DFT results

[DFT-HSE06] (001)-oriented monoclinic Nb2Ti5 surface [C2/c], d_slab = 5.4 Å (remark: doubtful: it includes the strain energy of another functional's geometry): surface energy per unit area = 2.25 J m⁻²